DFT results

## Fe2Pd8Ge (C2/m)
r2SCAN results
calculated band gap: 0.00 eV

## BaTe3 (P-421m), Br-for-Te substitution (Br_Te), 4e site (0.2, 0.7, 0.5)
HSE06 results
transition level above valence band (+1/0): 0.92 eV
transition level below conduction band (+1/0): 0.57 eV
transition level above valence band (0/-1): 0.97 eV
transition level below conduction band (0/-1): 0.52 eV

## PbB2O3F2 (P31m), holes
r2SCAN+SOC results
Seebeck coefficient at 900 K (doping 1e+18 per cm³): 853 μV/K
Seebeck coefficient at 900 K (doping 1e+19 per cm³): 654 μV/K
Seebeck coefficient at 900 K (doping 1e+20 per cm³): 456 μV/K
Seebeck coefficient at 900 K (doping 1e+21 per cm³): 258 μV/K

## KCaBr3 (Pnma), at 300 K
r2SCAN+rVV10 results
frequency below which heat is carried in 100 nm grains (50%): 50 cm-1
frequency below which heat is carried in 100 nm grains (90%): 139 cm-1

## C11H11ClN2O6S (P-1)
r2SCAN+rVV10 results
hole mass (at 6° from [011]): 1.6 m_e
hole mass (at 8° from the normal to the bc plane): 3.9 m_e
hole mass (at 29° from the normal to the ac plane): 13 m_e

## CdZnGe2P4 (I-4)
r2SCAN+SOC results
valence split off energy: 0.079 eV
valence spin splitting: 1 meV
valence spin splitting coefficient α: 0.09 eV Å
conduction spin splitting: 0.00 meV

## MgZrNi2 (Fm-3m), +1.5% [001]/[110] shear strain
vdW-DF2 results
density of states within about 0.2 eV of the Fermi level: 0.744 states/eV per atom
mean Fermi velocity: 4.368 10⁵ m/s
energy relative to the unstrained cell: 0.693 meV/atom
shear stress: 0.884 GPa

## SrCu4Ag8 (I4/mmm)
r2SCAN results
nearest neighbours (Cu–Cu): 2.58 Å
nearest neighbours (Cu–Ag): 2.66 Å
nearest neighbours (Ag–Ag): 2.78 Å
nearest neighbours (Sr–Ag): 3.23 Å

## WSb2O6 (P-1), O interstitial (O_i), at the allowed chemical potentials that minimize its formation energy
r2SCAN with HSE06 band edges results
remark: further charges may be stable
formation energy with Fermi level at valence band top (charge +2): 0.99 eV
formation energy with Fermi level at valence band top (charge +1): 1.65 eV
formation energy with Fermi level at valence band top (charge 0): 2.28 eV
formation energy with Fermi level at valence band top (charge -1): 4.49 eV
formation energy with Fermi level at valence band top (charge -2): 6.25 eV

## Ag3VO4 (I-42m)
r2SCAN+rVV10 results
energy of formation: -1.23 eV/atom

## Mg7Co2O9 (Fm-3m)
HSE06 results
calculated band gap: 4.31 eV

## CaCu3MnRu3O12 (R-3)
r2SCAN+U results
nearest neighbours (Cu–O): 1.91 Å
nearest neighbours (Ru–O): 1.95 Å
nearest neighbours (Mn–O): 2.03 Å
nearest neighbours (Ca–O): 2.60 Å

## RbCmW2O8 (C2/c)
r2SCAN results
electrons per atom (filled shells, Rb 4p): 6.0
band centre from the valence band top (filled shells, Rb 4p): -8.80 eV
electrons per atom (filled shells, Cm 6d): 1.1
band centre from the valence band top (filled shells, Cm 6d): -3.26 eV
electrons per atom (filled shells, Cm 5f): 7.1
band centre from the valence band top (filled shells, Cm 5f): -0.45 eV

## C8H8Cl2O4S (P-1)
r2SCAN+rVV10 results
mean electron mass: 8.30 m_e

## rhombohedral Sb2Te3 (R-3m), temperature: 300
r2SCAN+D4 results
lattice thermal conductivity along c at 300 K by the Boltzmann equation in r2SCAN: 0.61 W/(m K)
expt.: thermal conductivity = 1 W/(m K) (along c, bulk, approximate)

## In5P3As2(100) slab (C2), film thickness 9.4 Å
EV93 results
surface ionization energy: 4.25 eV